DFT results

r2SCAN meta-GGA predicts that Co3P2 [P-4m2] has a reflectance at 450 nm of 49 %, a reflectance at 550 nm of 55 %, a reflectance at 633 nm of 55 % and a reflectance at 650 nm of 55 %. r2SCAN meta-GGA predicts that VRh8 [I4/mmm] has a reflectance at 450 nm of 77 %, a reflectance at 550 nm of 79 %, a reflectance at 633 nm of 80 % and a reflectance at 650 nm of 80 %. r2SCAN meta-GGA gives CaCu2Sb2 [I4/mmm] a reflectance at 450 nm of 52 %, a reflectance at 550 nm of 45 %, a reflectance at 633 nm of 43 % and a reflectance at 650 nm of 43 %. r2SCAN meta-GGA gives NiIrZn2 [P4/mmm] a reflectance at 450 nm of 59 %, a reflectance at 550 nm of 58 %, a reflectance at 633 nm of 59 % and a reflectance at 650 nm of 59 %. r2SCAN+rVV10 gives Ca2Bi4Sb [I4/mmm] a reflectance at 450 nm of 58 %, a reflectance at 550 nm of 76 %, a reflectance at 633 nm of 81 % and a reflectance at 650 nm of 81 %. r2SCAN meta-GGA gives Ti4Ru3Ga [P4/mmm] a reflectance at 450 nm of 59 %, a reflectance at 550 nm of 56 %, a reflectance at 633 nm of 57 % and a reflectance at 650 nm of 57 %. r2SCAN meta-GGA predicts that Pd5Cu6Au [Cmmm] has a reflectance at 450 nm of 55 %, a reflectance at 550 nm of 61 %, a reflectance at 633 nm of 64 % and a reflectance at 650 nm of 64 %. r2SCAN meta-GGA gives Zr2PdSb [P21/m] a reflectance at 450 nm of 46 %, a reflectance at 550 nm of 43 %, a reflectance at 633 nm of 45 % and a reflectance at 650 nm of 45 %. r2SCAN meta-GGA gives BaCu2Au9 [I41/amd] a reflectance at 450 nm of 46 %, a reflectance at 550 nm of 58 %, a reflectance at 633 nm of 71 % and a reflectance at 650 nm of 74 %. r2SCAN meta-GGA gives Sc4Ru2CuGa [R-3m] a reflectance at 450 nm of 44 %, a reflectance at 550 nm of 46 %, a reflectance at 633 nm of 40 % and a reflectance at 650 nm of 39 %. r2SCAN meta-GGA gives V3WCr [C2/m] a reflectance at 450 nm of 55 %, a reflectance at 550 nm of 57 %, a reflectance at 633 nm of 58 % and a reflectance at 650 nm of 58 %. r2SCAN meta-GGA gives Sc3Zn4Sn2 [C2/m] a reflectance at 450 nm of 46 %, a reflectance at 550 nm of 48 %, a reflectance at 633 nm of 51 % and a reflectance at 650 nm of 51 %.